Simulation summary

VP on β-Ga2O3(001) | r²SCAN with HSE06 band edges (remark: this method failed its lab check) | φBn: 0.03 eV | φBp: 4.16 eV
Ba3Ag9Au2 in Immm | r2SCAN | width of the photon-energy range with hyperbolic dispersion: 0.00 eV | mean interband ε″ (800–2500 nm): 34
CuMg4O5 in I4/mmm, (110) face, top layer CuMg4O5, then CuMg4O5 | r2SCAN | workfunction: 3.6 eV
CsFeF4 in P4/nmm, V_Fe^{0}, supercell size: 24 atoms | HSEsol (remark: not the ground state) | computed maximum bandgap in the neighbourhood of the Fermi energy: 2.040 eV | computed HOMO-LUMO energy gap ΔEHL: 2.040 eV | total spin moment ms of the cell: 14 μB | largest atomic spin magnetic moment: 4.365 μB
LiGaO2 in Pna21, (010) surface, ending in LiGaO2 over LiGaO2 | r2SCAN | O surface-atom displacement along the outward normal, referenced to the slab center: -0.03 Å | Ga surface-atom displacement along the outward normal, referenced to the slab center: -0.27 Å | Li surface-atom displacement along the outward normal, referenced to the slab center: -0.04 Å
Gd2HfO5 in Cmcm | r2SCAN | unsigned on-site spin magnetic moment (Gd, w/ SOC): 6.79 μB
C18H11ClN3O4Re in P-1 | r²SCAN+rVV10 | absolute value of eQV_zz/h at the chlorine nucleus: 21.7 MHz | highest zero-field quadrupole resonance frequency of the Cl nuclei: 11.1 MHz
SrCa8Sb6 in R-3, (0001) face, top layer 3 Ca, then 3 Sb | r²SCAN+rVV10 | surface energy: 0.6 J m-2